DFT results

* GaSe on GaTe: r2SCAN+rVV10 with HSE06 band edges electron barrier from GaTe into GaSe 0.166 eV